Simulation summary

Task: estimate the PET-MAD-S 1.6+D3(BJ) (machine-learned potential) result for cubic Rb3SF in Pm-3m.
Answer: unit-cell volume (5 atoms) 145.3 Å³

Q: What does PBE+D3(BJ) give for trigonal WMoS3Se in P3m1?
A: The unit-cell volume (6 atoms) is 107.5 Å³.

Task: estimate the r2SCAN+U result for orthorhombic SrCrF5 in P212121.
Answer: cell volume V 370.7 Å³, number of formula units Z 4 and volume per atom 13.24 Å³

Q: What does r2SCAN+rVV10 give for monoclinic YAu3S3 in P2/c?
A: The volume of the conventional unit cell (Z = 2) is 333.1 Å³.

Q: What does r2SCAN give for MgAu3 in Pm-3m?
A: The cell volume V is 69.27 Å³ and the number of formula units Z is 1.

Task: estimate the MACE-MPA-0 (machine-learned potential) result for hexagonal BaNi3Li2 in P6/mmm.
Answer: unit cell volume (6 atoms) 100.6 Å³

Q: What does r2SCAN give for Ca2CoFe2N3 in C2/m?
A: The volume of the unit cell (16 atoms) is 236.8 Å³ and the volume per atom is 14.80 Å³.

Q: What does r2SCAN give for tetragonal W2CoNi4Cu in P4/mmm?
A: The cell volume V is 94.76 Å³, the number of atoms in the cell is 8 and the volume per atom is 11.84 Å³.

Task: estimate the HSE06 result for rhombohedral NaLaIn2Cl6 in R3.
Answer: unit cell volume (hexagonal axes, 30 atoms) 983.9 Å³

Task: estimate the r2SCAN+rVV10 result for orthorhombic TlLuSCl2 in Pnma.
Answer: volume of the conventional unit cell 520.4 Å³, number of formula units Z 4 and volume per atom 26.02 Å³

Q: What does r2SCANh give for rhombohedral TlCuSb2Te4 in R3m?
A: The unit-cell volume (hexagonal axes) is 754.6 Å³ and the number of formula units Z is 3.

Task: estimate the optB88-vdW result for orthorhombic Cs2Pd3S4 in Fmmm.
Answer: unit cell volume (Z = 4) 965.9 Å³ and volume per atom 26.83 Å³

Task: estimate the r2SCAN+D4 result for orthorhombic RbNa2H3 in Immm.
Answer: unit cell volume (12 atoms) 217.3 Å³

Task: estimate the r2SCAN result for monoclinic CaLa5Ir4 in C2/m.
Answer: volume of the unit cell (Z = 2) 534.8 Å³

Q: What does rev-vdW-DF2 give for SnGeSe4 in P-3m1?
A: The unit cell volume is 146.5 Å³ and the number of formula units Z is 1.

Q: What does PBEsol give for monoclinic SnGe3Si9C in Cm?
A: The unit cell volume (28 atoms) is 547.1 Å³ and the volume per atom is 19.54 Å³.

Q: What does PBEsol give for orthorhombic Zn3HgSe2Te2 in Amm2?
A: The unit cell volume is 426.9 Å³ and the number of atoms in the cell is 16.

Task: estimate the PET-OMat-S+D3(BJ) (machine-learned potential) result for orthorhombic Na2HgCl4 (disodium tetrachloromercurate) in Cmmm.
Answer: conventional cell volume 345.2 Å³ and number of formula units Z 2

Q: What does r2SCAN give for orthorhombic TaAl in Cmmm?
A: The unit-cell volume (4 atoms) is 66.23 Å³ and the volume per atom is 16.56 Å³.

Task: estimate the r2SCAN result for orthorhombic YNiSi3 in Cmmm.
Answer: cell volume (Z = 4) 324.8 Å³

Task: estimate the r2SCAN result for orthorhombic Ag2Zn3O4 in Pna21.
Answer: volume of the unit cell 931.7 Å³ and number of atoms in the cell 72

Task: estimate the r2SCAN+U result for rhombohedral IrWO6 in R-3.
Answer: cell volume V (hexagonal axes) 310.3 Å³ and number of formula units Z 3

Task: estimate the r2SCAN result for monoclinic Pd5B2 in C2/c.
Answer: cell volume (Z = 4) 348.3 Å³

Task: estimate the LDA result for orthorhombic In2AlN3 in Imm2.
Answer: cell volume V (Z = 2) 160.9 Å³

Task: estimate the PBEsol result for monoclinic Ag2LaSbTe3S in Pm.
Answer: unit cell volume 216.0 Å³ and number of formula units Z 1

Q: What does MACE-MPA-0 (machine-learned potential) give for Sr3YAu4Al4 in Pm?
A: The conventional cell volume is 280.5 Å³, the number of atoms in the cell is 12 and the volume per atom is 23.38 Å³.

Task: estimate the PBEsol result for AgCoTe2 in R-3m.
Answer: unit cell volume (hexagonal axes) 285.0 Å³, number of formula units Z 3 and volume per atom 23.75 Å³

Task: estimate the GFN1-xTB (tight binding) result for hexagonal NbMoS4 in P-6m2 (remark: doubtful: it relaxed to a cell whose proportions differ from the given one's by over 8%).
Answer: volume of the unit cell (Z = 1) 102.3 Å³

Task: estimate the HISS result for tetragonal ordered SrMg0.5Zn0.5 in P4/mmm.
Answer: volume of the conventional unit cell 136.6 Å³ and number of atoms in the cell 4

Task: estimate the PET-OMat-S (machine-learned potential) result for hexagonal SrPdZn4 in P-6m2.
Answer: cell volume V (6 atoms) 114.2 Å³ and volume per atom 19.04 Å³

Task: estimate the r2SCAN+D3(BJ) result for trigonal W3ReS5Se3 in P3m1.
Answer: unit cell volume 225.5 Å³ and number of atoms in the cell 12

Q: What does r2SCAN+rVV10 give for rhombohedral ordered KBr0.8Cl0.2 in R-3m?
A: The unit cell volume (hexagonal axes) is 1020 Å³ and the number of atoms in the cell is 30.